## tetragonal SnIn2Te4 (P-42m)
r2SCAN+rVV10 results
electron effective mass: 0.35 m_0

## C12H10Cl2N4Zn (C2/c)
r2SCAN+rVV10 results
electron effective mass: 5.60 m_0